Computed values

With r2SCAN, harmonic, we obtain for Cr2CoGa in Immm a ratio of the lowest phonon gap's upper edge to its lower (1 if there is no gap) by r2SCAN of 1, a zero-point energy by r2SCAN of 38.8 meV per atom and a vibrational entropy at 298 K by r2SCAN of 107.6 J/(mol K). With a learned potential, harmonic, at constant volume, without any electrons' part, on a structure that the potential relaxed and DFT didn't, we obtain for Pt6Cd2B in #225 (element: B) a harmonic heat capacity at 298 K by a learned potential of 207.0 J/(mol K). Calculations on Pd5Ga3 in which platinum replaces 6 of 20 palladium atoms with r2SCAN yield a volume change on forming from the elements of -11.6 %, a heat of formation of -0.649 eV/atom and an energy above competing phases of 0.0038 eV/atom. Calculations on BaMgMnTe3 in #63 with r2SCAN+rVV10 yield an isochoric heat capacity (50 K) of 75.0 J/(mol K), an isochoric heat capacity (100 K) of 118.2 J/(mol K), an isochoric heat capacity (200 K) of 140.4 J/(mol K), an isochoric heat capacity (298 K) of 145.2 J/(mol K), an isochoric heat capacity (600 K) of 148.8 J/(mol K) and an isochoric heat capacity (1000 K) of 149.4 J/(mol K). Calculations on Sr2Cu2Ga in #71 with r2SCAN yield an energy above hull of 45 meV/atom, a cohesive energy of 3.04 eV/atom, a states at Fermi level of 0.59 per eV per atom, an unenhanced Sommerfeld coefficient of 6.90 mJ/(mol K²) and a density of 5.11 g/cm³. With r2SCAN, we obtain for RuIrGaAl in #216 an energy above hull of 9 meV/atom, a cohesive energy of 5.67 eV/atom, a states at Fermi level of 0.25 per eV per atom, an unenhanced Sommerfeld coefficient of 2.36 mJ/(mol K²), a density of 12.06 g/cm³ and a formation energy with spin-orbit coupling of -0.695 eV/atom. Calculations on HfPdZn2 in #123 with PBEsol+DMFT yield an electronic heat capacity coefficient γ of 5.208 mJ/(mol K²). With r2SCAN, we obtain for TaVO5 in P21/c a vibrational entropy (50 K) of 12.6 J/(mol K), a vibrational entropy (100 K) of 40.6 J/(mol K), a vibrational entropy (200 K) of 97.3 J/(mol K), a vibrational entropy (298 K) of 144.2 J/(mol K), a vibrational entropy (600 K) of 246.4 J/(mol K) and a vibrational entropy (1000 K) of 329.7 J/(mol K). With PBEsol+DMFT, we obtain for TiAl3-type Pd3In in I4/mmm an electronic heat capacity coefficient γ of 2.904 mJ/(mol K²). With r2SCAN, we obtain for SrSnGeO5 in #15 an isochoric heat capacity (50 K) of 25.6 J/(mol K), an isochoric heat capacity (100 K) of 66.4 J/(mol K), an isochoric heat capacity (200 K) of 121.6 J/(mol K), an isochoric heat capacity (298 K) of 151.2 J/(mol K), an isochoric heat capacity (600 K) of 184.0 J/(mol K) and an isochoric heat capacity (1000 K) of 193.6 J/(mol K). Calculations on GeTe2 in #122 with r2SCAN+rVV10 yield an isochoric heat capacity (50 K) of 37.8 J/(mol K), an isochoric heat capacity (100 K) of 56.4 J/(mol K), an isochoric heat capacity (200 K) of 68.7 J/(mol K), an isochoric heat capacity (298 K) of 72.0 J/(mol K), an isochoric heat capacity (600 K) of 74.1 J/(mol K) and an isochoric heat capacity (1000 K) of 74.7 J/(mol K). With r2SCAN, we obtain for molybdenum-tungsten glass (57 at.% Mo and 43 at.% W) (remark: a learned potential made the glass; some cells are partly ordered) a states at Fermi level of 0.77 per eV per atom and a bare Sommerfeld coefficient of 2.2 ×10⁻⁴ k_B/K per atom. With r2SCAN, we obtain for NiRhAl2 in Pmma an energy above hull of 27 meV/atom, a cohesive energy of 5.21 eV/atom, a states at Fermi level of 0.42 per eV per atom, an unenhanced Sommerfeld coefficient of 3.96 mJ/(mol K²) and a density of 7.13 g/cm³. With PBEsol+DMFT, we obtain for FeCo4In5 in #123 an electronic heat capacity coefficient γ of 62.64 mJ/(mol K²). Calculations on Bi3P in #160 with r2SCAN+rVV10 yield an energy above hull of 99 meV/atom, a cohesive energy of 2.70 eV/atom, a states at Fermi level of 0.09 per eV per atom, an unenhanced Sommerfeld coefficient of 0.88 mJ/(mol K²), a density of 9.00 g/cm³ and a formation energy with spin-orbit coupling of 0.132 eV/atom. Calculations on ZnInGaO4 in #63 with r2SCAN yield a vibrational entropy (50 K) of 9.8 J/(mol K), a vibrational entropy (100 K) of 37.1 J/(mol K), a vibrational entropy (200 K) of 94.5 J/(mol K), a vibrational entropy (298 K) of 143.5 J/(mol K), a vibrational entropy (600 K) of 249.2 J/(mol K) and a vibrational entropy (1000 K) of 333.9 J/(mol K). With r2SCAN+rVV10, we obtain for C2H8ONI in #2 a vibrational entropy (50 K) of 29 J/(mol K), a vibrational entropy (100 K) of 66 J/(mol K), a vibrational entropy (200 K) of 124 J/(mol K), a vibrational entropy (298 K) of 165 J/(mol K), a vibrational entropy (600 K) of 270 J/(mol K) and a vibrational entropy (1000 K) of 378 J/(mol K). With r2SCAN, we obtain for Ni3RuIr3 in #176 an energy above hull of 70 meV/atom, a cohesive energy of 5.90 eV/atom, a states at Fermi level of 1.18 per eV per atom, an unenhanced Sommerfeld coefficient of 19.53 mJ/(mol K²), a density of 15.98 g/cm³ and a formation energy with spin-orbit coupling of 0.034 eV/atom. With r2SCAN+rVV10, we obtain for La8As4P3S in #166 an energy above hull of 4 meV/atom, a cohesive energy of 5.67 eV/atom, a states at Fermi level of 0.18 per eV per atom, an unenhanced Sommerfeld coefficient of 6.7 mJ/(mol K²) and a density of 5.65 g/cm³. Calculations on MgTi3N in #221 with r2SCAN+DMFT at 600 K with a fixed double counting yield a magnetic ions' share of the states at the poorer edge of the gap by DMFT, taken as 0 if there is no gap or a wide band sets it of 0.00 % and an electronic heat capacity coefficient by DMFT of 8.0 mJ/(mol K²). With r2SCAN+U, we obtain for Eu2VF8 in P-1 an energy above hull of 0.0 meV/atom, a states at Fermi level of 0.94 per eV per atom, an unenhanced Sommerfeld coefficient of 24.4 mJ/(mol K²) and a density of 5.33 g/cm³. With r2SCAN, we obtain for Cr5Rh6As in #71 an energy above hull of 0.0 meV/atom, a cohesive energy of 4.66 eV/atom, a states at Fermi level of 0.61 per eV per atom, an unenhanced Sommerfeld coefficient of 17.2 mJ/(mol K²) and a density of 9.64 g/cm³. Calculations on CdCo2AsP in #107 with PBEsol+DMFT yield an electronic heat capacity coefficient γ of 13.480 mJ/(mol K²). With r2SCAN, we obtain for AgBiF4 in #123 an entropy at 298.15 K of 197.58 J/(mol K). With r2SCAN+U, we obtain for Rb3Cu2NiCl9 in #164 an energy above hull of 61 meV/atom, a states at Fermi level of 0.16 per eV per atom, an unenhanced Sommerfeld coefficient of 5.7 mJ/(mol K²) and a density of 3.66 g/cm³. With PBEsol+DMFT, we obtain for NbIr2 in I41/amd an electronic heat capacity coefficient γ of 8.400 mJ/(mol K²). With r2SCAN, we obtain for Nb2Cr3Al in #166 an energy above hull of 142 meV/atom, a cohesive energy of 4.52 eV/atom, a states at Fermi level of 0.54 per eV per atom, an unenhanced Sommerfeld coefficient of 7.56 mJ/(mol K²) and a density of 7.23 g/cm³. With r2SCAN, quasi-harmonic to first order, at constant pressure, with the electrons' part, if any, we obtain for Zn3Cr3O8 in #166 a heat capacity at constant pressure at 300 K by r2SCAN of 272 J/(mol K). With r2SCAN, we obtain for TbRuAsO in #129 an energy above hull of 0.0 meV/atom, a states at Fermi level of 0.23 per eV per atom, an unenhanced Sommerfeld coefficient of 2.20 mJ/(mol K²) and a density of 8.88 g/cm³. Calculations on Zr6Fe16Si7 in I4/mmm with r2SCAN, quasi-harmonic to first order, at constant pressure, with the electrons' part, if any yield a heat capacity at constant pressure at 300 K by r2SCAN of 682 J/(mol K). With PBEsol+DMFT, we obtain for Zr3Ti3CN2 in #157 an electronic heat capacity coefficient γ of 34.056 mJ/(mol K²). Calculations on AgBiZnO4 in #74 with r2SCAN yield an energy above hull of 80 meV/atom, a cohesive energy of 3.47 eV/atom, a states at Fermi level of 0.08 per eV per atom, an unenhanced Sommerfeld coefficient of 1.40 mJ/(mol K²), a density of 7.69 g/cm³ and a formation energy with spin-orbit coupling of -0.838 eV/atom.